Simulation summary

cubic MgAl₂O₄ (110)/cubic RbGeI₃ (110) stack; r²SCAN+rVV10 with HSE06 band edges; valence band step from RbGeI₃ to MgAl₂O₄ -5.33 eV; conduction band step from RbGeI₃ to MgAl₂O₄ 1.58 eV
hexagonal ZrPo (P6₃/mmc, no. 194); DFT-r2SCAN; Zr 4d partial density of states at the Fermi level per eV per Zr atom 0.59; Po 6p partial density of states at the Fermi level per eV per Po atom 0.031